Calculated properties

At the r2SCAN+U level, NiCo₂Mn₃(PO₄)₆ (P1, #1) shows an elastic stiffness constant C44 of 70.7 GPa, an elastic stiffness constant C55 of 68.0 GPa, an elastic stiffness constant C66 of 67.0 GPa, an elastic stiffness constant C14 of 4.3 GPa, an elastic stiffness constant C15 of 0.4 GPa and an elastic stiffness constant C16 of 4.2 GPa.

According to r2SCAN, Ti5SnN (Immm) has an elastic stiffness constant C11 of 249 GPa, an elastic stiffness constant C12 of 64.0 GPa, an elastic stiffness constant C13 of 72.6 GPa, an elastic stiffness constant C22 of 293 GPa, an elastic stiffness constant C23 of 77.1 GPa and an elastic stiffness constant C33 of 273 GPa.

At the r2SCAN level, ScHfCoRh (F4̄3m, #216) shows an elastic stiffness constant C11 of 253 GPa, an elastic stiffness constant C12 of 96.6 GPa and an elastic stiffness constant C44 of 70.6 GPa.

At the r2SCAN level, Sc₄BiAsTe₂ (P2/m, #10) shows an elastic stiffness constant C11 of 121 GPa, an elastic stiffness constant C12 of 36.4 GPa, an elastic stiffness constant C13 of 48.0 GPa, an elastic stiffness constant C22 of 126 GPa, an elastic stiffness constant C23 of 49.7 GPa and an elastic stiffness constant C33 of 116 GPa.

At the r2SCAN level, Cd2Sb2O7 (Fd-3m) shows an elastic stiffness constant C11 of 297 GPa, an elastic stiffness constant C12 of 119 GPa and an elastic stiffness constant C44 of 97.4 GPa.

According to r2SCAN, Ba₅Pd₂Ga (I4/mcm, #140) has an elastic stiffness constant C11 of 33.6 GPa, an elastic stiffness constant C12 of 21.7 GPa, an elastic stiffness constant C13 of 15.9 GPa, an elastic stiffness constant C33 of 34.9 GPa, an elastic stiffness constant C44 of 11.4 GPa and an elastic stiffness constant C66 of 9.1 GPa.

At the r2SCAN level, LaNi₆Zn₆ (Immm, #71) shows an elastic stiffness constant C44 of 24.8 GPa, an elastic stiffness constant C55 of 50.1 GPa and an elastic stiffness constant C66 of 35.3 GPa.

At the r2SCAN+rVV10 level, C₂₂H₁₆CoN₁₄S₂ (P1̄, #2) shows an elastic stiffness constant C11 of 17.6 GPa, an elastic stiffness constant C12 of 12.2 GPa, an elastic stiffness constant C13 of 13.2 GPa, an elastic stiffness constant C22 of 34.3 GPa, an elastic stiffness constant C23 of 25.0 GPa and an elastic stiffness constant C33 of 59.9 GPa.

At the r2SCAN level, Ti₂TaSn (Cmcm, #63) shows an elastic stiffness constant C44 of 45.9 GPa, an elastic stiffness constant C55 of 60.1 GPa and an elastic stiffness constant C66 of 74.2 GPa.

At the r2SCAN level, LuCoGe (Pnma, #62) shows an elastic stiffness constant C44 of 90.5 GPa, an elastic stiffness constant C55 of 80.6 GPa and an elastic stiffness constant C66 of 76.2 GPa.

According to r2SCAN, TiRhBi (F-43m) has an elastic stiffness constant C11 of 201 GPa, an elastic stiffness constant C12 of 106 GPa and an elastic stiffness constant C44 of 44.5 GPa.

At the r2SCAN+rVV10 and r2SCAN level, ordered Mg₀.₂₅Hg₀.₅Cd₀.₂₅Se (I4̄2m, #121) shows an elastic stiffness constant C11 of 63.6 GPa, an elastic stiffness constant C12 of 48.3 GPa, an elastic stiffness constant C13 of 47.5 GPa, an elastic stiffness constant C33 of 61.1 GPa, an elastic stiffness constant C44 of 20.6 GPa and an elastic stiffness constant C66 of 21.3 GPa.

At the r2SCAN level, calcium ferrite-type MgAl₂O₄ shows an elastic stiffness constant C44 of 131 GPa, an elastic stiffness constant C55 of 121 GPa and an elastic stiffness constant C66 of 97.5 GPa.

According to r2SCAN, Ni₂Ru (C2/m, #12) has an elastic stiffness constant C11 of 423 GPa, an elastic stiffness constant C12 of 206 GPa, an elastic stiffness constant C13 of 150 GPa, an elastic stiffness constant C22 of 336 GPa, an elastic stiffness constant C23 of 177 GPa and an elastic stiffness constant C33 of 389 GPa.

According to r2SCAN+rVV10, C₃₀H₂₀Cu₄N₂O₁₆ (P1̄, #2) has an elastic stiffness constant C45 of -6.9 GPa, an elastic stiffness constant C46 of -1.3 GPa and an elastic stiffness constant C56 of 1.1 GPa.

According to r2SCAN+rVV10, pyrite-type MnTe₂ has an elastic stiffness constant C11 of 82.4 GPa, an elastic stiffness constant C12 of 24.7 GPa and an elastic stiffness constant C44 of 28.9 GPa.

According to r2SCAN+rVV10, Sr₂ScHfAs₄ (P2/m, #10) has an elastic stiffness constant C44 of 53.5 GPa, an elastic stiffness constant C55 of 53.0 GPa, an elastic stiffness constant C66 of 39.6 GPa, an elastic stiffness constant C15 of -22.6 GPa, an elastic stiffness constant C25 of 23.2 GPa and an elastic stiffness constant C35 of -0.3 GPa.

At the r2SCAN level, RbVO₂(IO₃)₂ (P1̄, #2) shows an elastic stiffness constant C11 of 80.8 GPa, an elastic stiffness constant C12 of 16.1 GPa, an elastic stiffness constant C13 of 10.8 GPa, an elastic stiffness constant C22 of 36.0 GPa, an elastic stiffness constant C23 of 18.1 GPa and an elastic stiffness constant C33 of 36.4 GPa.

At the r2SCAN level, L12 LuPt₃ shows an elastic stiffness constant C11 of 290 GPa, an elastic stiffness constant C12 of 158 GPa and an elastic stiffness constant C44 of 104 GPa.

At the r2SCAN level, La3Mn2N5 (Immm) shows an elastic stiffness constant C11 of 230 GPa, an elastic stiffness constant C12 of 87.9 GPa, an elastic stiffness constant C13 of 80.0 GPa, an elastic stiffness constant C22 of 292 GPa, an elastic stiffness constant C23 of 100 GPa and an elastic stiffness constant C33 of 287 GPa.

At the r2SCAN level, Ca₂MgPt₂In₃ (Cm, #8) shows an elastic stiffness constant C46 of 1.9 GPa.

According to r2SCAN+U, Mn₇F₁₈ (P1̄, #2) has an elastic stiffness constant C11 of 58.5 GPa, an elastic stiffness constant C12 of 18.9 GPa, an elastic stiffness constant C13 of 14.7 GPa, an elastic stiffness constant C22 of 72.6 GPa, an elastic stiffness constant C23 of 19.0 GPa and an elastic stiffness constant C33 of 34.0 GPa.

At the r2SCAN+U level, Ba₆Co₅O₁₅ (P1, #1) shows an elastic stiffness constant C45 of 15.4 GPa, an elastic stiffness constant C46 of 16.3 GPa and an elastic stiffness constant C56 of 15.7 GPa.

At the r2SCAN level, TeSeO4 (Cc) shows an elastic stiffness constant C11 of 110 GPa, an elastic stiffness constant C12 of 5.8 GPa, an elastic stiffness constant C13 of 54.5 GPa, an elastic stiffness constant C22 of 80.0 GPa, an elastic stiffness constant C23 of 6.4 GPa and an elastic stiffness constant C33 of 48.7 GPa.

According to r2SCAN+rVV10, Sc₃Te₂Se₂ (C2/m, #12) has an elastic stiffness constant C44 of 28.6 GPa, an elastic stiffness constant C55 of 43.7 GPa, an elastic stiffness constant C66 of 37.8 GPa, an elastic stiffness constant C15 of -7.6 GPa, an elastic stiffness constant C25 of -7.9 GPa and an elastic stiffness constant C35 of 18.4 GPa.

At the r2SCAN+rVV10 level, YCl4 (C2/m) shows an elastic stiffness constant C46 of 1.3 GPa.

According to r2SCAN+U, CaCu₃Mn₃RuO₁₂ (R3̄, #148) has an elastic stiffness constant C11 of 334 GPa, an elastic stiffness constant C12 of 131 GPa, an elastic stiffness constant C13 of 137 GPa, an elastic stiffness constant C33 of 338 GPa, an elastic stiffness constant C44 of 110 GPa and an elastic stiffness constant C14 of -1.4 GPa.

According to r2SCAN, Sr₈PtIn₂ (C2/m, #12) has an elastic stiffness constant C46 of 4.5 GPa.

At the r2SCAN level, AgZnScF₆ (P3̄1c, #163) shows an elastic stiffness constant C11 of 106 GPa, an elastic stiffness constant C12 of 68.7 GPa, an elastic stiffness constant C13 of 38.3 GPa, an elastic stiffness constant C33 of 42.5 GPa, an elastic stiffness constant C44 of 13.1 GPa and an elastic stiffness constant C15 of 5.2 GPa.

According to r2SCAN, Sr₂PtIrO₆ (C2/m, #12) has an elastic stiffness constant C44 of 91.6 GPa, an elastic stiffness constant C55 of 34.0 GPa, an elastic stiffness constant C66 of 18.3 GPa, an elastic stiffness constant C15 of 1.2 GPa, an elastic stiffness constant C25 of 4.6 GPa and an elastic stiffness constant C35 of 37.7 GPa.

At the r2SCAN level, La2Pd2Cu3 (C2/m) shows an elastic stiffness constant C11 of 132 GPa, an elastic stiffness constant C12 of 64.7 GPa, an elastic stiffness constant C13 of 51.4 GPa, an elastic stiffness constant C22 of 125 GPa, an elastic stiffness constant C23 of 59.7 GPa and an elastic stiffness constant C33 of 94.3 GPa.

At the r2SCAN+U level, Y₂Cr₂O₇ (I4₁/a, #88) shows an elastic stiffness constant C11 of 335 GPa, an elastic stiffness constant C12 of 157 GPa, an elastic stiffness constant C13 of 134 GPa, an elastic stiffness constant C33 of 358 GPa, an elastic stiffness constant C44 of 91.2 GPa and an elastic stiffness constant C66 of 117 GPa.